{"formula": "Ta2GaB", "sg": "P6_3/mmc", "xc": "r²SCAN", "volume of the unit cell [Å³]": 118.7, "number of atoms in the cell": 8}
{"formula": "Ta4Al2C", "sg": "Fd-3m", "xc": "r²SCAN", "unit cell volume [Å³]": 1689, "number of atoms in the cell": 112}
{"formula": "Lu6Ni2Ga", "sg": "Immm", "xc": "r²SCAN", "cell volume (Z = 4) [Å³]": 805.3}
{"formula": "PbBi2S4", "sg": "R-3m", "xc": "LDA", "unit cell volume (hexagonal axes, Z = 3) [Å³]": 521.7, "volume per atom [Å³]": 24.84}
{"formula": "In2(O2)F4", "sg": "C2/m", "xc": "r²SCAN+rVV10", "volume of the unit cell [Å³]": 211.0, "number of formula units Z": 2, "volume per atom [Å³]": 13.19}
{"formula": "BaZrAg", "sg": "P4/nmm", "xc": "HSE06", "unit cell volume [Å³]": 190.6, "number of formula units Z": 2}
{"formula": "Nb2Cr4Si5", "sg": "Ibam", "xc": "r²SCAN", "unit cell volume (44 atoms) [Å³]": 576.8, "volume per atom [Å³]": 13.11}
{"formula": "Al2AsSb", "sg": "P3m1", "xc": "PBE", "cell volume [Å³]": 106.9, "number of atoms in the cell": 4}
{"formula": "MgZnO2", "sg": "P-4m2", "xc": "LDA", "unit cell volume [Å³]": 46.24, "number of formula units Z": 1, "volume per atom [Å³]": 11.56}
{"formula": "MnBeZn2O4", "sg": "I-42m", "xc": "r²SCAN+rVV10", "unit cell volume (Z = 2) [Å³]": 167.8}
{"formula": "perovskite-type rubidium tantalate", "xc": "r²SCAN+D3(BJ)", "volume of the conventional unit cell [Å³]": 65.12, "number of atoms in the cell": 5}
{"formula": "GdYAs2", "sg": "R-3m", "xc": "PET-OMat-S (machine-learned potential)", "conventional cell volume (hexagonal axes) [Å³]": 302.9, "number of atoms in the cell": 12, "volume per atom [Å³]": 25.24}